Computed values

Q: What does hybrid DFT (HSE06) give for InGa3Al2N6 [C2, No. 5]?
A: The cell volume is 279.0 Å³, the number of formula units Z is 2 and the volume per atom is 11.62 Å³.